With DFT-LDA, we obtain for intermetallic VMn3 (Pm-3m) a volume of the unit cell of 42.91 Å³, a number of formula units Z of 1 and a volume per atom of 10.73 Å³.
With DFT-LDA, we obtain for CaFeH3 (Pm-3m) a volume of the conventional unit cell of 40.17 Å³ and a number of formula units Z of 1.
With r²SCAN, we obtain for Pb2MgZnSe4 (Pmmm) a cell volume V of 201.0 Å³ and a number of formula units Z of 1.
With PET-OMat-S (machine-learned potential), we obtain for GaAlAsBi (R3m) a unit cell volume (hexagonal axes, Z = 3) of 344.1 Å³ and a volume per atom of 28.67 Å³.
With r²SCAN+rVV10, we obtain for zirconium molybdenum tin selenide (Zr2MoSn2Se10) (P3m1) a cell volume V of 373.4 Å³, a number of formula units Z of 1 and a volume per atom of 24.89 Å³.
Calculations on LaSiAl3 (I4mm) with GGA-PBEsol yield a conventional cell volume (Z = 2) of 197.5 Å³.
Calculations on La4Ni5PtMn2Si8 (I-42m) with GGA-PBEsol yield a volume of the conventional unit cell of 644.0 Å³ and a number of formula units Z of 2.
Calculations on intermetallic TiCuAl2 (I-4m2) with PET-OMat-S (machine-learned potential) yield a unit cell volume of 119.6 Å³ and a number of atoms in the cell of 8.